According to HSE06, ordered Cs0.5Na0.5FeBr4 [P-1] has a largest unsigned sphere-projected magnetic moment among iron sites of 3.93 μ_B and a largest unsigned sphere-projected magnetic moment among bromine sites of 0.14 μ_B.

According to HSE06, MnGeO4 [I41md] has a largest unsigned sphere-projected magnetic moment among manganese sites of 2.61 μ_B.

According to HSE06, RbLiNbCl6 (rubidium lithium niobium chloride) [P-31c] has a largest unsigned sphere-projected magnetic moment among niobium sites of 0.65 μ_B.

According to HSE06, CaV2(PO4)2 [C2/c] has a largest unsigned sphere-projected magnetic moment among vanadium sites of 2.25 μ_B.

According to HSE06, PuTiCl6 (plutonium titanium chloride) [C2/m] has a largest unsigned sphere-projected magnetic moment among plutonium sites of 4.73 μ_B and a largest unsigned sphere-projected magnetic moment among titanium sites of 0.82 μ_B.

At the HSE06 level, In2VF6 (indium vanadium fluoride) [P21/c] shows a largest unsigned sphere-projected magnetic moment among vanadium sites of 1.52 μ_B and a largest unsigned sphere-projected magnetic moment among indium sites of 0.11 μ_B.

According to HSE06, BaPd3Rh4O12 (barium palladium rhodium oxide) [Im-3] has a largest unsigned sphere-projected magnetic moment among palladium sites of 0.32 μ_B, a largest unsigned sphere-projected magnetic moment among rhodium sites of 0.25 μ_B and a largest unsigned sphere-projected magnetic moment among oxygen sites of 0.15 μ_B.

At the HSE06 level, CuMg3O4 (copper magnesium oxide) [Pm-3m] shows a largest unsigned sphere-projected magnetic moment among copper sites of 0.75 μ_B.

At the HSE06 level, Cs2IrBr4Cl2 [I4/mmm] shows a largest unsigned sphere-projected magnetic moment among iridium sites of 0.61 μ_B.

According to HSE06, KTi3F9 (potassium titanium fluoride) [C2] has a largest unsigned sphere-projected magnetic moment among titanium sites of 0.99 μ_B.

According to HSE06, CsAgMnCl4 (cesium silver manganese chloride) [P21/m] has a largest unsigned sphere-projected magnetic moment among manganese sites of 4.30 μ_B.

According to HSE06, CsPdRu2O8 (cesium palladium ruthenium oxide) [C2/m] has a largest unsigned sphere-projected magnetic moment among ruthenium sites of 0.67 μ_B, a largest unsigned sphere-projected magnetic moment among palladium sites of 0.53 μ_B and a largest unsigned sphere-projected magnetic moment among oxygen sites of 0.23 μ_B.

According to HSE06, Na4ZnFeO6 (sodium zinc iron oxide) [C2] has a largest unsigned sphere-projected magnetic moment among iron sites of 2.75 μ_B, a largest unsigned sphere-projected magnetic moment among oxygen sites of 0.31 μ_B and a largest unsigned sphere-projected magnetic moment among zinc sites of 0.11 μ_B.

At the HSE06 level, RbNa2PtF8 (rubidium sodium platinum fluoride) [P2/m] shows a largest unsigned sphere-projected magnetic moment among fluorine sites of 0.48 μ_B.

At the HSE06 level, Li3PdIn2O6 (lithium palladium indium oxide) [C2/m] shows a largest unsigned sphere-projected magnetic moment among palladium sites of 0.56 μ_B and a largest unsigned sphere-projected magnetic moment among oxygen sites of 0.10 μ_B.

According to HSE06, GdYFe2O6 (gadolinium yttrium iron oxide) [Pmc21] has a largest unsigned sphere-projected magnetic moment among gadolinium sites of 6.87 μ_B and a largest unsigned sphere-projected magnetic moment among iron sites of 3.98 μ_B.

At the HSE06 level, ordered Zr0.5Ti1.5S3 [P-31c] shows a largest unsigned sphere-projected magnetic moment among titanium sites of 0.73 μ_B and a largest unsigned sphere-projected magnetic moment among zirconium sites of 0.17 μ_B.

According to HSE06, Rb2KPdF6 (rubidium potassium palladium fluoride) [I4/m] has a largest unsigned sphere-projected magnetic moment among palladium sites of 0.62 μ_B and a largest unsigned sphere-projected magnetic moment among fluorine sites of 0.12 μ_B.

According to HSE06, Ac4NiAl3O12 (actinium nickel aluminum oxide) [I4/mmm] has a largest unsigned sphere-projected magnetic moment among nickel sites of 0.92 μ_B.

At the HSE06 level, LiCa2HgF8 (lithium calcium mercury fluoride) [P-1] shows a largest unsigned sphere-projected magnetic moment among mercury sites of 0.35 μ_B and a largest unsigned sphere-projected magnetic moment among fluorine sites of 0.17 μ_B.